Calculated properties

Q: What does r²SCAN+rVV10 give for thallium tetrachlorogallate (TlGaCl$_{4}$) (Pnma, no. 62)?
A: The Tl-site V$_{zz}$ is -7.44 ×10²¹ V/m², the EFG asymmetry parameter η at the Tl site is 0.23, the Ga-site V$_{zz}$ is -0.81 ×10²¹ V/m², the EFG asymmetry parameter η at the Ga site is 0.44, the absolute value of the nuclear quadrupole coupling constant of gallium is 3.37 MHz and the highest Ga NQR frequency is 1.74 MHz.

Q: What does r2SCAN give for AgZr$_{3}$C (Cmcm, no. 63)?
A: The Ag-site V$_{zz}$ is 7.83 ×10²¹ V/m², the EFG asymmetry parameter η at the Ag site is 0.42, the C-site V$_{zz}$ is 0.41 ×10²¹ V/m² and the EFG asymmetry parameter η at the C site is 0.16.

Task: estimate the r²SCAN+U+rVV10 result for CoCs$_{3}$O$_{3}$ (Cmcm, no. 63).
Answer: Co-site V$_{zz}$ 11.2 ×10²¹ V/m², EFG asymmetry parameter η at the Co site 0.43, absolute value of the nuclear quadrupole coupling constant of cobalt 114 MHz and highest Co NQR frequency 23.9 MHz

Task: estimate the r²SCAN+rVV10 result for NpY$_{2}$Rb$_{2}$S$_{6}$ (C2/m, no. 12).
Answer: Rb-site V$_{zz}$ -5.45 ×10²¹ V/m², EFG asymmetry parameter η at the Rb site 0.07, absolute value of the nuclear quadrupole coupling constant of rubidium 17.6 MHz, highest Rb NQR frequency 8.81 MHz, Y-site V$_{zz}$ 2.53 ×10²¹ V/m² and EFG asymmetry parameter η at the Y site 0.14

Q: What does r2SCAN give for Au3InGa7 (R-3c)?
A: The In-site V$_{zz}$ is -1.39 ×10²¹ V/m², the EFG asymmetry parameter η at the In site is 0.00, the absolute value of the nuclear quadrupole coupling constant of indium is 25.9 MHz and the highest In NQR frequency is 4.31 MHz.

Task: estimate the r2SCAN result for Pd$_{14}$RhMg (Amm2, no. 38).
Answer: Mg-site V$_{zz}$ 0.28 ×10²¹ V/m², EFG asymmetry parameter η at the Mg site 0.04, absolute value of the nuclear quadrupole coupling constant of magnesium 1.33 MHz, highest Mg NQR frequency 0.399 MHz, Rh-site V$_{zz}$ -4.08 ×10²¹ V/m² and EFG asymmetry parameter η at the Rh site 0.82

Q: What does r²SCAN+rVV10 give for SrSnF4 (P4/nmm)?
A: The Sr-site V$_{zz}$ is 3.36 ×10²¹ V/m², the EFG asymmetry parameter η at the Sr site is 0.00, the absolute value of the nuclear quadrupole coupling constant of strontium is 24.8 MHz, the highest Sr NQR frequency is 4.13 MHz, the Sn-site V$_{zz}$ is -27.7 ×10²¹ V/m² and the EFG asymmetry parameter η at the Sn site is 0.00.

Task: estimate the r2SCAN result for RhAg$_{6}$F$_{12}$ (R$\bar{3}$, no. 148).
Answer: Ag-site V$_{zz}$ 3.94 ×10²¹ V/m², EFG asymmetry parameter η at the Ag site 0.46, Rh-site V$_{zz}$ -2.93 ×10²¹ V/m² and EFG asymmetry parameter η at the Rh site 0.00